Computed values

Formula & Symmetry & Case & Functional & Remark & Formation energy (EF = Eg/2) [eV] \\
\hline
YCo3O6 & C2/m, monoclinic & interstitial O (O_i), at the chemical potentials of the host's decomposition phases & r2SCAN with HSE06 band edges & further charges may be stable & 2.40 \\
BaAg2MgV2O8 & P-3, trigonal & Mg vacancy (Vac_Mg), at the chemical potentials of the host's decomposition phases & r2SCAN with HSE06 band edges & - & 1.01 \\
Pr4Ga2O9 & P21/c & Zr on Pr's site, site 4e at 0.47 0.59 0.19, in the growth that favours it most & r2SCAN with HSE06 band edges & - & 0.02 \\
Zn4P6N12S & I-43m, cubic & interstitial N (N_i), at the chemical potentials of the host's decomposition phases & r2SCAN with HSE06 band edges & further charges may be stable & 4.51 \\